Crystal, Space group, Method, Result
MnAl2I8, C2/m, r2SCAN+U+rVV10, electron occupation of the 3d subshell per manganese atom 5.3; mean energy of the filled manganese 3d states measured from the valence band edge -3.82 eV; electron occupation of the 3p subshell per aluminum atom 1.8; electron occupation of the 5p subshell per iodine atom 5.3; mean energy of the filled iodine 5p states measured from the valence band edge -1.58 eV
Ta2Co2O7, #12, r2SCAN+U, electron occupation of the 3d subshell per cobalt atom 7.1; mean energy of the filled cobalt 3d states measured from the valence band edge -2.60 eV; electron occupation of the 5d subshell per tantalum atom 2.4; mean energy of the filled tantalum 5d states measured from the valence band edge -4.38 eV; electron occupation of the 2p subshell per oxygen atom 5.0; mean energy of the filled oxygen 2p states measured from the valence band edge -3.23 eV
SnGaBa, #187, r2SCAN, electron occupation of the 5s subshell per tin atom 1.3; normalized first moment of the occupied Sn 5s projected density of states about EF -7.95 eV; electron occupation of the 5p subshell per tin atom 3.2; normalized first moment of the occupied Sn 5p projected density of states about EF -2.71 eV
C3H4KN3OS3, P-1, r2SCAN+rVV10, electron occupation of the 2p subshell per nitrogen atom 3.6; mean energy of the filled nitrogen 2p states measured from the valence band edge -5.92 eV; electron occupation of the 1s subshell per hydrogen atom 0.4; mean energy of the filled hydrogen 1s states measured from the valence band edge -8.01 eV; electron occupation of the 3p subshell per sulfur atom 4.4; mean energy of the filled sulfur 3p states measured from the valence band edge -1.56 eV